Computed values

Co5Rh (Cmmm); r²SCAN; ρλ figure of merit along the worst transport axis: 7.05 ×10⁻¹⁶ Ω m²; spin polarization P of the electric current: 29 %
kesterite Cu2ZnSnS4(110) slab, S-terminated, with CuZn beneath, from the bulk band edges; HSE06; surface ionization potential (IP): 6.4 eV; vs lab value: Cu2ZnSnS4 (I-4): surface ionisation energy 5.28 eV (single crystal, XPS)